Computed values

orthorhombic AlCuSSe in I212121 by DFT-r2SCAN → cell volume (16 atoms) 318.6 Å³
rhombohedral AgLuSSe in R-3m by r2SCAN+D3(BJ) → cell volume (hexagonal axes, 24 atoms) 529.2 Å³
YScPt in P4/nmm by PET-OMat-S (machine-learned potential) → cell volume (6 atoms) 139.7 Å³
monoclinic Zr3Te2S2Cl4 in P2 by HSEsol → cell volume (11 atoms) 313.9 Å³
rhombohedral Pb4Si3 in R3m by DFT-PBEsol → cell volume (hexagonal axes) 1277 Å³, number of formula units Z 6
tetragonal germanium(IV) oxide by DFT-r2SCAN → cell volume (6 atoms) 56.10 Å³
CrTiSi2C4 in P3m1 by DFT-PBEsol → cell volume 88.39 Å³, number of formula units Z 1
orthorhombic Bi2InAg in Immm by DFT-PBE → cell volume 229.6 Å³, number of formula units Z 2
MgSc2HfO6 in R3 by DFT-r2SCAN → cell volume (hexagonal axes) 347.3 Å³, number of formula units Z 3
hexagonal Os4ScLu in P63mc by PET-OMat-S (machine-learned potential) → cell volume (12 atoms) 206.9 Å³, volume per atom 17.24 Å³
monoclinic Sb3AsS2Se4 in Cm by rVV10 → cell volume 525.5 Å³, number of atoms in the cell 20, volume per atom 26.27 Å³
rhombohedral TiBi2ScO6 in R3 by SevenNet-l3i5 (machine-learned potential) → cell volume (hexagonal axes) 402.2 Å³, number of formula units Z 3